compound & symmetry & system & method & remark & result \\
\hline
Ba$_3$SrNb$_2$O$_9$ & P$\bar{3}$m1 & - & r2SCAN meta-GGA & - & theoretical minimum direct band gap 3.51 eV \\
Ti$_3$InN & Pm$\bar{3}$m & (100) surface, TiIn termination above Ti$_2$N & r2SCAN meta-GGA & - & work function 4.15 eV \\
amorphous Zr-Ta-O (cation ratio Zr:Ta = 72:28) & - & - & r2SCAN+rVV10 & a learned potential made the glass; this method failed its lab check; its conductivities tend to be low & Allen–Feldman (AF) thermal conductivity at T = 300 K 0.934 W/m·K; thermal diffusivity D at T = 300 K 0.381 mm²/s \\
Ag$_3$Co(CN)$_6$ (silver hexacyanocobaltate(III)) & P$\bar{3}$1m & hole carriers & r2SCAN + SOC & - & Seebeck coefficient S at T = 600 K and doping concentration 1e+18 cm⁻³ 744 μV K⁻¹; Seebeck coefficient S at T = 600 K and doping concentration 1e+19 cm⁻³ 546 μV K⁻¹; Seebeck coefficient S at T = 600 K and doping concentration 1e+20 cm⁻³ 350 μV K⁻¹; Seebeck coefficient S at T = 600 K and doping concentration 1e+21 cm⁻³ 167 μV K⁻¹ \\